Computed values

1. alpha-PbCl2-type MnF2 (001) surface, 6.9 Å thick layer: HSE06 (remark: not the ground state) average nearest-neighbour interatomic distance 2.062 angstrom, film thickness t from the outermost nuclear positions 6.238 angstrom, minimum atomic pair distance r_min 2.061 angstrom
2. Cs2Se (space group Fdd2, #43): r2SCAN+rVV10 m_h* (∥ a) 3.0 m_0, c-axis hole effective mass 7.7 m_0, effective hole mass parallel to b 13 m_0
3. AgZn2AlSe4 (space group I-42m, #121), vacant silver site, in the growth environment that most promotes this defect: r2SCAN with HSE06 band edges (remark: further charges may be stable) formation energy in the +1 charge state with the Fermi level at the valence band maximum 1.00 eV, formation energy in the 0 charge state with the Fermi level at the valence band maximum 0.93 eV, formation energy in the -1 charge state with the Fermi level at the valence band maximum 1.21 eV
4. Rb2KHgF6 (space group P-1, #2): r2SCAN (remark: has imaginary modes; without LO-TO splitting) highest Γ-point phonon frequency 458 cm-1